{"formula": "rhombohedral ZnPtF6", "sg": "R-3, #148", "xc": "r²SCAN, harmonic", "ω_max (r2SCAN) [cm-1]": 648, "lowest r2SCAN phonon frequency at zone-boundary points q = G/2 (negative if imaginary) [cm-1]": 62, "upper-to-lower edge frequency ratio of the lowest phonon band gap (r2SCAN, 1 if no gap)": 1.52, "one-dimensional root-mean-square displacement of fluorine at 0 K from r2SCAN [Å]": 0.0622, "average F-projected phonon frequency (r2SCAN) [cm-1]": 335, "r²SCAN average force constant of fluorine [N/m]": 162}
{"formula": "Ba2LaAuO4(O2)", "sg": "Pc", "xc": "r²SCAN, harmonic", "ω_max (r2SCAN) [cm-1]": 956, "lowest r2SCAN phonon frequency at zone-boundary points q = G/2 (negative if imaginary) [cm-1]": 27, "upper-to-lower edge frequency ratio of the lowest phonon band gap (r2SCAN, 1 if no gap)": 1.33, "one-dimensional root-mean-square displacement of gold at 0 K from r2SCAN [Å]": 0.031, "centroid of the Au-projected phonon DOS calculated with r2SCAN [cm-1]": 144, "r²SCAN average force constant of gold [N/m]": 439}